{"compound": "BiNSe2Th", "space_group": "P4/nmm", "system": "temperature: 600, bands: hse06, carriers: holes, doping: 19", "method": "strained cells' levels (r2SCAN, without spin-orbit coupling)", "hole deformation potential Ξ_h [eV]": 1.5}
{"compound": "Mo2TeSe3", "space_group": "P3m1", "method": "strained cells' levels (r2SCAN, without spin-orbit coupling)", "hole deformation potential Ξ_h [eV]": 3.5}
{"compound": "HgMg2Se5Zn2", "space_group": "Cmc2_1", "system": "temperature: 600, bands: hse06, carriers: holes, doping: 19", "method": "strained cells' levels (r2SCAN, without spin-orbit coupling)", "hole deformation potential Ξ_h [eV]": 1.2}
{"compound": "MgZnSb4", "space_group": "Pc", "system": "temperature: 900, bands: hse06, carriers: holes, doping: 19", "method": "strained cells' levels (r2SCAN, without spin-orbit coupling)", "hole deformation potential Ξ_h [eV]": 0.5}
{"compound": "LuSbTe3", "space_group": "R-3m", "system": "temperature: 600, bands: hse06, carriers: holes, doping: 19", "method": "strained cells' levels (r2SCAN, without spin-orbit coupling)", "hole deformation potential Ξ_h [eV]": 2.1}
{"compound": "CaPb3Te4", "space_group": "Pm-3m", "system": "temperature: 600, bands: hse06, carriers: holes, doping: 19", "method": "strained cells' levels (r2SCAN, without spin-orbit coupling)", "hole deformation potential Ξ_h [eV]": 2.3}